Computed values

compound & symmetry & method & cell volume V (Z = 2) [Å³] \\
\hline
Ta$_2$O$_5$ & Cmmm, #65 & SevenNet-l3i5 (machine-learned potential) & 198.1 \\